First-principles data

r²SCAN+rVV10 gives orthorhombic RbLi2I3 [Imm2] a total magnetic moment per formula unit of 0.00 μB.
rev-vdW-DF2 gives YBi2O4Br [P4/mmm] a net moment of 0.00 μB/formula unit.
r²SCAN gives trigonal Na6OTe2 [P-3m1] a magnetic moment of 0.00 μB per formula unit.
r²SCAN predicts that hexagonal Lu3Rh2In3 [P-62m] has a total magnetic moment of 0.00 μB/formula unit.
r²SCAN+rVV10 gives monoclinic CoGeMo2Se6 [Pm] a magnetic moment of 0.00 μB per formula unit.
HSE06+D3 gives rhombohedral Tb2Te2S [R-3m] (remark: 4f moments left out) a magnetic moment of 0.00 μB/formula unit.
r²SCAN predicts that hexagonal CoSn [P6_3/mmc] (remark: the magnetic order is undecided) has a total spin moment of 0.00 μB/formula unit.
HSE predicts that monoclinic SnV3O8 [P2] has a magnetic moment of 3.0 μB/formula unit.
r²SCAN predicts that BaMn2SbAs [I4mm] (remark: not the ground state; doubtful: it relaxed to a cell whose proportions differ from the given one's by over 8%) has a M_tot of 9.25 μB per formula unit.
r²SCAN predicts that trigonal PdAg4Au7 [P-3m1] has a magnetic moment per formula unit of 0.00 μB.
r²SCAN predicts that hexagonal Sr2Mg2AgP3 [P6_3/mmc] has a net moment of 0.00 μB/formula unit.
r²SCAN+rVV10 gives Ba8Pd2Au3 [C2/m] (remark: the magnetic order is undecided) a total magnetic moment of 0.79 μB/formula unit.